DFT results

Calculations on O8Pt3Zn [R-3m, No. 166] with HSE06 yield a sizes of the largest moments within atomic spheres (O) of 0.20 μB and a sizes of the largest moments within atomic spheres (Pt) of 0.19 μB.
Calculations on Al2Mg2Se3Te2 [P-3m1, No. 164] with r2SCAN+rVV10 shifted to the HSE06 gap yield a refractive index at long wavelengths of 2.48, an electronic permittivity of 6.14, a refractive index at 589 nm of 2.64, a birefringence at long wavelengths of 0.010, a birefringence at 589 nm of 0.010 and a Abbe number of 12.
Calculations on AlCuO6Sn2 [R3, No. 146] with PBEsol yield a lowest optical phonon at the zone centre (negative if imaginary) of 88.67 cm⁻¹.
With r2SCAN, we obtain for Al6CrLi [P4/mmm, No. 123] an interband ε2 (3 eV) of 24 and an interband ε2 (5 eV) of 7.1.
Calculations on As2Nb2P [Cm, No. 8] with HSE12 yield a density of states within about 0.2 eV of the Fermi level of 0.365 states/eV per atom.
With r2SCAN+U, we obtain for CrO6SnV [P42nm, No. 102] an energy above hull of 92 meV/atom, a density of 5.56 g/cm³ and a formation energy with spin-orbit coupling of -2.139 eV/atom.
Calculations on pyrochlore lutetium stannate with r2SCAN+D3(BJ)-ATM yield a lowest optical phonon at the zone centre (negative if imaginary) of 55.43 cm⁻¹, a mean electronic relative permittivity of 4.056, a long-wavelength refractive index (mean over directions) of 2.014 and a birefringence (extraordinary less ordinary index) of 0.000.
With BEEF-vdW, we obtain for a sheet of ZrNiBi [Cmcm] (2 layers) a work function of 4.27 eV.
With r2SCAN, we obtain for the 119Sn Mössbauer spectrum of Ba3CoO9Sn2 [P-3m1, No. 164] an isomer shift against CaSnO3 or SnO2 (Sn) of 0.13 mm/s, a quadrupole splitting (Sn) of 0.05 mm/s, a field gradient Vzz (Sn) of -0.52 ×10²¹ V/m² and a field gradient's asymmetry (Sn) of 0.80.
Calculations on Ta3W5 [Pmm2, No. 25] with PBEsol (remark: without LO-TO splitting) yield a highest zone-center phonon of 242 cm⁻¹.
Calculations on Nb in place of Ti at the interface of C49-TiSi2(010) on Si0.5Ge0.5(001) (1.62×10¹⁴ per cm²) with r2SCAN (remark: an idealized interface; this method failed its lab check) yield a segregation energy (from the interior of C49-TiSi2) of -0.32 eV and a shift of the electron barrier (doped less clean) of 0.01 eV.
Calculations on the (111) surface of beta′-AgZn [Pm-3m] (ending in half a plane of Zn over Ag) with r2SCAN yield an outer atoms move out from slab middle (Zn) of -0.34 Å.
Calculations on the (110) surface of ordoñezite (zinc antimonate) with r2SCAN yield a surface energy of 1.25 J/m².
Calculations on a phosphorus-for-silicon substitution in hafnium(IV) silicate [I41/amd, No. 141] with HSE06 (remark: some electrons of P_Si(-5) may be the host's own; P_Si(-5) may not be converged; shallow levels aren't counted) yield a lowest stable charge of -5 e.
Calculations on Na3NpO4(OH)2 [Fdd2] with r2SCAN + SOC (remark: The undoped crystal's own electrons and holes change the coefficient by 10 μV/K or more up to 10¹⁸ per cm³ at 900 K, and the second set's often at heavier doping and lower temperature too. Those values hang on the gap, and on giving electrons and holes the same relaxation time. r2SCAN usually makes a gap too narrow. HSE06 gives these bands a gap of 3.14 eV; The holes are so heavy that they may hop rather than move in bands, which the calculation assumes) yield a undoped Seebeck coefficient (a, 900 K) of 794 μV/K, a undoped Seebeck coefficient (b, 900 K) of 783 μV/K and a undoped Seebeck coefficient (c, 900 K) of 765 μV/K.
With r2SCAN+U, we obtain for Cl6KPuTl [Cc, No. 9] a site moments (Pu) of 3.87 μB.
With TASK, we obtain for Pb2CoTeO6 [R-3] a magnetic moment of 0.30 μB per atom.
Calculations on Ba2MgZn2 [C2/c, No. 15] with r2SCAN yield a calculated band gap of 0.00 eV.
With r2SCAN, we obtain for CuSn3Sr2 [Fmmm, No. 69] a mean Bader basin volume (Sr) of 21.5 Å³, a mean Bader basin volume (Cu) of 23.0 Å³ and a mean Bader basin volume (Sn) of 37.3 Å³.
Calculations on IrNiPt2Ta2Zn2 [C222, No. 21] (+1.6% (001) biaxial strain, out-of-plane dimension fixed) with SOGGA yield a calculated band gap of 0.00 eV.
Calculations on lutetium tungstate [Pm, No. 6] with r2SCAN yield a formation energy of -2.77 eV per atom.
With HSE06, we obtain for O8P2PtSr [C2/c, No. 15] a calculated band gap of 3.45 eV.
Calculations on Th2RuSe [R-3m] with r2SCAN+rVV10 yield a volume of 26.3 Å³ per atom.
Calculations on As2Bi3Ga3In2 [Imm2, No. 44] (+1.5% (001) biaxial strain, out-of-plane dimension fixed) with LDA yield a density of states within about 0.2 eV of the Fermi level of 0.114 states/eV per atom.